Calculated properties

Hg1 Mn1 Te2 (space group #160)
functional: r²SCAN+rVV10
C<sub>V</sub> at 50 K: 58.4 J/(mol K)
C<sub>V</sub> at 100 K: 81.6 J/(mol K)
C<sub>V</sub> at 200 K: 94.0 J/(mol K)
C<sub>V</sub> at 298 K: 97.2 J/(mol K)
C<sub>V</sub> at 600 K: 99.2 J/(mol K)
C<sub>V</sub> at 1000 K: 99.6 J/(mol K)

MgInGaSe4 (space group I-4)
functional: r²SCAN+rVV10
C<sub>V</sub> at 50 K: 60.2 J/(mol K)
C<sub>V</sub> at 100 K: 112.7 J/(mol K)
C<sub>V</sub> at 200 K: 152.6 J/(mol K)
C<sub>V</sub> at 298 K: 163.8 J/(mol K)
C<sub>V</sub> at 600 K: 172.2 J/(mol K)
C<sub>V</sub> at 1000 K: 173.6 J/(mol K)

half-Heusler ErPtSb
functional: DFT (r2SCAN)
C<sub>V</sub> at 50 K: 32.7 J/(mol K)
C<sub>V</sub> at 100 K: 58.5 J/(mol K)
C<sub>V</sub> at 200 K: 70.2 J/(mol K)
C<sub>V</sub> at 298 K: 72.6 J/(mol K)
C<sub>V</sub> at 600 K: 74.4 J/(mol K)
C<sub>V</sub> at 1000 K: 74.7 J/(mol K)

Pd3 Ti2 (space group #63)
functional: DFT (r2SCAN)
C<sub>V</sub> at 50 K: 39.5 J/(mol K)
C<sub>V</sub> at 100 K: 83.5 J/(mol K)
C<sub>V</sub> at 200 K: 111.5 J/(mol K)
C<sub>V</sub> at 298 K: 118.5 J/(mol K)
C<sub>V</sub> at 600 K: 123.0 J/(mol K)
C<sub>V</sub> at 1000 K: 124.0 J/(mol K)

copper selenate (CuSeO<sub>4</sub>) (space group #15)
functional: DFT (r2SCAN)
C<sub>V</sub> at 50 K: 21.6 J/(mol K)
C<sub>V</sub> at 100 K: 49.2 J/(mol K)
C<sub>V</sub> at 200 K: 86.4 J/(mol K)
C<sub>V</sub> at 298 K: 108.6 J/(mol K)
C<sub>V</sub> at 600 K: 135.6 J/(mol K)
C<sub>V</sub> at 1000 K: 144.0 J/(mol K)

inverse trirutile Cr<sub>2</sub>TeO<sub>6</sub>
functional: r²SCAN+U
C<sub>V</sub> at 50 K: 9.9 J/(mol K)
C<sub>V</sub> at 100 K: 45.0 J/(mol K)
C<sub>V</sub> at 200 K: 113.4 J/(mol K)
C<sub>V</sub> at 298 K: 155.7 J/(mol K)
C<sub>V</sub> at 600 K: 202.5 J/(mol K)
C<sub>V</sub> at 1000 K: 216.0 J/(mol K)

In4SbAs3 (space group P-43m)
functional: r²SCAN+rVV10
C<sub>V</sub> at 50 K: 79.2 J/(mol K)
C<sub>V</sub> at 100 K: 140.8 J/(mol K)
C<sub>V</sub> at 200 K: 180.8 J/(mol K)
C<sub>V</sub> at 298 K: 190.4 J/(mol K)
C<sub>V</sub> at 600 K: 197.6 J/(mol K)
C<sub>V</sub> at 1000 K: 198.4 J/(mol K)

uranium oxytribromide (UOBr<sub>3</sub>) (space group #136)
functional: r²SCAN+rVV10
C<sub>V</sub> at 50 K: 58.0 J/(mol K)
C<sub>V</sub> at 100 K: 88.5 J/(mol K)
C<sub>V</sub> at 200 K: 110.0 J/(mol K)
C<sub>V</sub> at 298 K: 117.0 J/(mol K)
C<sub>V</sub> at 600 K: 122.5 J/(mol K)
C<sub>V</sub> at 1000 K: 124.0 J/(mol K)

O2 Sm2 Te1 (space group #139)
functional: DFT (r2SCAN)
C<sub>V</sub> at 50 K: 36.5 J/(mol K)
C<sub>V</sub> at 100 K: 65.0 J/(mol K)
C<sub>V</sub> at 200 K: 94.5 J/(mol K)
C<sub>V</sub> at 298 K: 108.0 J/(mol K)
C<sub>V</sub> at 600 K: 120.0 J/(mol K)
C<sub>V</sub> at 1000 K: 123.0 J/(mol K)

LaB2O4F (space group Pbca)
functional: DFT (r2SCAN)
C<sub>V</sub> at 50 K: 24.8 J/(mol K)
C<sub>V</sub> at 100 K: 60.0 J/(mol K)
C<sub>V</sub> at 200 K: 101.6 J/(mol K)
C<sub>V</sub> at 298 K: 126.4 J/(mol K)
C<sub>V</sub> at 600 K: 166.4 J/(mol K)
C<sub>V</sub> at 1000 K: 184.8 J/(mol K)

Li<sub>6</sub>VCl<sub>8</sub> Suzuki phase
functional: r²SCAN+U
C<sub>V</sub> at 50 K: 75 J/(mol K)
C<sub>V</sub> at 100 K: 208 J/(mol K)
C<sub>V</sub> at 200 K: 315 J/(mol K)
C<sub>V</sub> at 298 K: 345 J/(mol K)
C<sub>V</sub> at 600 K: 366 J/(mol K)
C<sub>V</sub> at 1000 K: 372 J/(mol K)

MnP-type MoAs (space group Pnma)
functional: DFT (r2SCAN)
C<sub>V</sub> at 50 K: 9.6 J/(mol K)
C<sub>V</sub> at 100 K: 27.6 J/(mol K)
C<sub>V</sub> at 200 K: 42.2 J/(mol K)
C<sub>V</sub> at 298 K: 46.2 J/(mol K)
C<sub>V</sub> at 600 K: 49.0 J/(mol K)
C<sub>V</sub> at 1000 K: 49.6 J/(mol K)

C<sub>10</sub>H<sub>16</sub>CdN<sub>6</sub>NiO<sub>2</sub> (space group #15)
functional: r²SCAN+rVV10
C<sub>V</sub> at 50 K: 97 J/(mol K)
C<sub>V</sub> at 100 K: 187 J/(mol K)
C<sub>V</sub> at 200 K: 299 J/(mol K)
C<sub>V</sub> at 298 K: 382 J/(mol K)
C<sub>V</sub> at 600 K: 562 J/(mol K)
C<sub>V</sub> at 1000 K: 698 J/(mol K)

β-K2SO4-type cesium tetrachlorozincate (Cs2ZnCl4)
functional: r²SCAN+rVV10
C<sub>V</sub> at 50 K: 93.8 J/(mol K)
C<sub>V</sub> at 100 K: 133.7 J/(mol K)
C<sub>V</sub> at 200 K: 159.6 J/(mol K)
C<sub>V</sub> at 298 K: 167.3 J/(mol K)
C<sub>V</sub> at 600 K: 172.9 J/(mol K)
C<sub>V</sub> at 1000 K: 173.6 J/(mol K)

Np2 Se5 (space group #137)
functional: DFT (r2SCAN)
C<sub>V</sub> at 50 K: 79.8 J/(mol K)
C<sub>V</sub> at 100 K: 137.9 J/(mol K)
C<sub>V</sub> at 200 K: 163.8 J/(mol K)
C<sub>V</sub> at 298 K: 169.4 J/(mol K)
C<sub>V</sub> at 600 K: 173.6 J/(mol K)
C<sub>V</sub> at 1000 K: 174.3 J/(mol K)

Al4 As4 Cd1 Se1 (space group #160)
functional: DFT (r2SCAN)
C<sub>V</sub> at 50 K: 63 J/(mol K)
C<sub>V</sub> at 100 K: 129 J/(mol K)
C<sub>V</sub> at 200 K: 199 J/(mol K)
C<sub>V</sub> at 298 K: 224 J/(mol K)
C<sub>V</sub> at 600 K: 242 J/(mol K)
C<sub>V</sub> at 1000 K: 247 J/(mol K)